Simulation summary

When CuPt2Ta [Pmmn] is calculated with PBE, the V/N is 15.1 Å3/atom.
We ran PET-OMAD-S (machine-learned potential) on cubic perovskite BRh3Y and found that its formation energy is -0.79 eV/atom.
When hexagonal antiperovskite Ba3NSb is calculated with r²SCAN+rVV10, the theoretical Eg is 1.05 eV.
When Cs3Hf2S10Sc3 [Cm] is calculated with HSE06, the theoretical minimum vertical gap between the valence and conduction bands is 3.07 eV and the theoretical SOC-corrected band gap is 2.57 eV.
When AgF7Ir [C2] is calculated with r²SCAN, the maximum atomic magnetic moment μ_max is 0.89 Bohr magnetons, the spontaneous magnetization is 0.00 T and the energy of the lowest non-ferromagnetic order relative to the ferromagnetic state is -21 meV per magnetic atom.
When CaF2 (Fm-3m) is measured, the Poisson's ratio is 0.29 (fluorite), the longitudinal speed of sound is 6.66 km/s (fluorite, polycrystal), the transverse speed of sound is 3.67 km/s (295.5 K, Hill average of single-crystal constants) and the Debye temperature is 474 K (fluorite, calorimetric). When CaF2 [Fm-3m] is calculated with PBEsol, the isotropic Poisson ratio (VRH) is 0.293, the polycrystalline P-wave velocity is 6.651 km s⁻¹, the polycrystalline transverse sound velocity is 3.601 km s⁻¹ and the θD^el is 504.7 K.
We ran r²SCAN on CaRh6BeSi3 [P-6m2] and found that its crystallographic density Dx is 8.09 g/cm³, its energy relative to the most stable decomposition products is 116 meV per atom, its cohesive energy is 5.56 eV/atom and its electronic DOS g(EF) is 0.49 per eV per atom.
We ran r²SCAN on alpha-AlCaF5 [C2/c] and found that its theoretical minimum vertical gap between the valence and conduction bands is 8.21 eV.
We ran PBEsol+DMFT at 600 K with a fixed double counting on CoO4Pd [P2/m] (double counting: fixed, kelvin: 600) and found that its relative DMFT spectral weight of the magnetic ions at the poorer gap edge (taken as 0 for no gap or a gap set by a wide band) is 0.0 %.
We ran PBE on Cs2F12Mn3Na [C2/m] and found that its V/N is 18.3 Å3/atom.
We ran HSE06 on SrCdHf2O6 [Pmn21] and found that its theoretical Eg is 4.65 eV.
Experimentally, NaBr (NaCl structure, Fm-3m) at ambient pressure has a band gap of 7.5 eV (approximate value). When rock-salt NaBr [Fm-3m] (at 2 GPa) is calculated with GW (G0W0@PBE), the theoretical minimum direct band gap is 6.893 eV.